{"compound": "MnMgF4", "space_group": "No. 8", "method": "r2SCAN+U", "energy separation to the next valence band of the same spin [eV]": 0.06}
{"compound": "NpY2Tl3S6", "space_group": "No. 12", "method": "r2SCAN+rVV10", "energy separation to the next valence band of the same spin [eV]": 0.00}
{"compound": "MnPS3", "space_group": "No. 162", "method": "r2SCAN+rVV10", "energy separation to the next valence band of the same spin [eV]": 0.00}
{"compound": "Sc2CeTl3S6", "space_group": "No. 12", "method": "r2SCAN+rVV10", "energy separation to the next valence band of the same spin [eV]": 0.88, "ΔE to VB top of opposite spin [eV]": 0.85}
{"compound": "Li2FeGaO4", "space_group": "P2/m", "method": "r2SCAN+U", "energy separation to the next valence band of the same spin [eV]": 0.12}
{"compound": "FeSO4F", "space_group": "No. 15", "method": "r2SCAN+U", "energy separation to the next valence band of the same spin [eV]": 0.00}
{"compound": "Ga3FeCa4O10", "space_group": "No. 14", "method": "r2SCAN+U", "energy separation to the next valence band of the same spin [eV]": 0.00}
{"compound": "Y2MnO8As", "space_group": "No. 119", "method": "r2SCAN+U", "energy separation to the next valence band of the same spin [eV]": 0.18}